First-principles data

DFT (r2SCAN) gives Pd₆Al₂B [Fm3̄m] an imaginary dielectric function ε2 (interband only) at 3 eV of 9.4 and an imaginary dielectric function ε2 (interband only) at 5 eV of 6.5.